Simulation summary

## Ta2MoAu [#123]
r²SCAN results
remark: metallic, and in good metals electrons carry most of the heat
bulk-to-shear modulus ratio: 3.08
longitudinal speed of sound: 4.48 km s⁻¹
vt: 2.13 km s⁻¹
vm: 2.40 km s⁻¹
θD: 277 K
minimum lattice contribution to the thermal conductivity: 0.73 W/(m K)